Q: What does PBEsol give for CoPtPdSi3 [P4mm] (at 10 GPa)?
A: The V/N is 12.2 Å3/atom.

Task: estimate the HISS result for GdCoGe3 [Fmm2].
Answer: V/N 17.2 Å3/atom

Q: What does r²SCAN give for Y3Co2Ge4 [C2/m]?
A: The V/N is 18.8 Å3/atom.

Task: estimate the PET-MAD-S 1.6+D3(BJ) (machine-learned potential) result for Nb3O5 [P1].
Answer: V/N 11.8 Å3/atom